Calculated properties

When SrPdGa3 (space group I4mm) (on the lattice of SrPdAl3) is calculated with DFT-r2SCAN, the mean nearest-neighbor separation is 2.710 Å and the average distance from the Ga site to its first coordination shell is 2.809 Å.
When GaTaO4 (gallium tantalum oxide) (space group Cmmm) (+3% [010] uniaxial strain, lateral dimensions fixed) is calculated with DFT-HSE06, the mean nearest-neighbor separation is 1.977 Å, the d_min(O–first shell) is 1.966 Å and the maximum first-shell bond length around oxygen is 2.150 Å.
When Rb2TiCl6 (rubidium titanium chloride) (space group P-3m1) (in the unit cell of Cs2TiCl6) is calculated with DFT-r2SCAN, the mean nearest-neighbor separation is 2.622 Å and the average distance from the Rb site to its 12 nearest neighbors is 3.665 Å.
We ran DFT-PBEsol on Fe2TlTe3 (space group Cmcm) (spins up-down-up-down) and found that its mean nearest-neighbor separation is 2.628 Å.
When NbAlF5 (space group Immm) (on the lattice of VAlF5) is calculated with DFT-r2SCAN (remark: doubtful: a missing or small moment may come from starting with too little spin, or none), the mean nearest-neighbor separation is 1.804 Å and the average distance from the Nb site to its 6 nearest neighbors is 2.151 Å.
When CrMn8 intermetallic (space group I4/mmm) (in the unit cell of CrNi8) is calculated with DFT-r2SCAN (remark: doubtful: a missing or small moment may come from starting with too little spin, or none), the mean nearest-neighbor separation is 2.426 Å and the average distance from the Mn site to its 12 nearest neighbors is 2.474 Å.
When TiPd2O6 (titanium palladium oxide) (space group P-31m) (in the unit cell of ZrPd2O6) is calculated with DFT-r2SCAN, the mean nearest-neighbor separation is 2.032 Å and the average distance from the Ti site to its 6 nearest neighbors is 2.047 Å.
We ran DFT-PBEsol on the (10-10) surface plane of Mo2CrRuN4 (molybdenum chromium ruthenium nitride) (space group P-3m1) (4.9 Å thick) and found that its mean nearest-neighbor separation is 2.011 Å, its extent of the slab's atomic coordinates along the surface normal is 3.983 Å and its shortest interatomic distance is 1.945 Å.
We ran DFT-HSE06 on HgZnCuBS4 (space group I-4) (in the unit cell of CuZnHgBSe4) and found that its mean nearest-neighbor separation is 2.210 Å and its average distance from the S site to its first coordination shell is 2.002 Å.
When LaPtSi (space group I41md) (-1.5% biaxial strain in the (001) plane, other dimensions held) is calculated with DFT-r2SCAN, the mean nearest-neighbor separation is 2.676 Å, the d_min(La–first shell) is 3.173 Å and the maximum first-shell bond length around lanthanum is 3.248 Å.
When the (010) surface of MgCd2STe2 (space group Cm) (6.6 Å film) is calculated with DFT-HSE06, the mean nearest-neighbor separation is 2.564 Å, the extent of the slab's atomic coordinates along the surface normal is 4.973 Å and the shortest interatomic distance is 2.368 Å.
We ran DFT-r2SCAN on the (001) surface plane of NbV2Ga2 intermetallic (space group C2/m) (9.7 Å thick) and found that its mean nearest-neighbor separation is 2.622 Å, its extent of the slab's atomic coordinates along the surface normal is 8.515 Å and its shortest interatomic distance is 2.600 Å.
We ran DFT-r2SCAN on the LuMg2 Laves phase(10-10) surface (5.1 Å thick) and found that its mean nearest-neighbor separation is 3.046 Å, its extent of the slab's atomic coordinates along the surface normal is 3.818 Å and its shortest interatomic distance is 2.866 Å.
When the (010) surface of WRhPt (space group Imm2) (9.7 Å film) is calculated with DFT-r2SCAN, the mean nearest-neighbor separation is 2.667 Å, the extent of the slab's atomic coordinates along the surface normal is 7.802 Å and the shortest interatomic distance is 2.609 Å.
We ran DFT-r2SCAN on the In2TeMoO8(010) surface (space group Cmmm) (3.5 Å thick) and found that its mean nearest-neighbor separation is 1.992 Å and its extent of the slab's atomic coordinates along the surface normal is 2.506 Å.
When CsAgF2 (cesium silver fluoride) (space group R-3m) (in the unit cell of RbAgF2) is calculated with DFT-r2SCAN, the mean nearest-neighbor separation is 2.187 Å and the average distance from the Cs site to its 6 nearest neighbors is 2.781 Å.
When a (10-10)-oriented film of CsBr (cesium bromide) (~13 Å thick, outermost Cs replaced by Tl) is calculated with DFT-PBEsol, the mean nearest-neighbor separation is 3.409 Å, the out-of-plane distance between the outermost atoms is 10.09 Å and the distance from a substituent to the closest unsubstituted atom of the slab is 3.268 Å.
We ran DFT-r2SCAN on the (010) surface of YPtAg (space group Cmcm) (19.0 Å film) and found that its mean nearest-neighbor separation is 2.823 Å, its extent of the slab's atomic coordinates along the surface normal is 17.56 Å and its shortest interatomic distance is 2.742 Å.
We ran DFT-r2SCAN on V2Pt3Zn intermetallic (space group P4/mmm) ((110) in-plane biaxial strain of +1.6%, no out-of-plane cell relaxation) and found that its mean nearest-neighbor separation is 2.700 Å, its d_min(Zn–first shell) is 2.752 Å and its maximum first-shell bond length around zinc is 2.777 Å.
We ran DFT-r2SCAN on Ta3MoSnP3 (tantalum molybdenum tin phosphide) (space group Amm2) (in the unit cell of Ta3MoAsP3) and found that its mean nearest-neighbor separation is 2.495 Å and its average distance from the Sn site to its 6 nearest neighbors is 2.670 Å.
We ran DFT-r2SCAN on Li2S (lithium sulfide) (space group Pnma) ((100) in-plane biaxial strain of -1.5%, no out-of-plane cell relaxation) and found that its mean nearest-neighbor separation is 2.399 Å, its d_min(S–first shell) is 2.369 Å and its maximum first-shell bond length around sulfur is 2.811 Å.
When Ba2GaSe (barium gallium selenide) (space group Cmcm) (applied [100]–[001] shear of +3%) is calculated with DFT-r2SCAN, the mean nearest-neighbor separation is 3.124 Å, the d_min(Ba–first shell) is 3.250 Å and the maximum first-shell bond length around barium is 3.555 Å.
We ran DFT-r2SCAN on Zr2SiGeO8 (space group I-4m2) ((110) in-plane biaxial strain of +2%, no out-of-plane cell relaxation) and found that its mean nearest-neighbor separation is 1.778 Å, its d_min(Zr–first shell) is 2.134 Å and its maximum first-shell bond length around zirconium is 2.365 Å.
We ran DFT-r2SCAN on the (010) surface plane of Y2ScAu intermetallic (space group Imm2) (12.7 Å thick) and found that its mean nearest-neighbor separation is 2.925 Å, its extent of the slab's atomic coordinates along the surface normal is 10.76 Å and its shortest interatomic distance is 2.761 Å.